First-principles data

Cr2IrAl2B2 (Cmmm) | DFT (r2SCAN) | enthalpy of formation -0.6 eV/atom